First-principles data

Q: What does r²SCAN give for the (111) surface of GdPd3 [Pm-3m] (remark: on (111), next to Gd and Pd)?
A: The r2SCAN dissociative adsorption energy of H2S (adjacent fragments) is -1.91 eV.